First-principles data

At the r2SCAN+rVV10 level, TiN(100) on Ar(100) (remark: this method failed a lab check: work of separation) shows a W_sep of 0.180 J m⁻².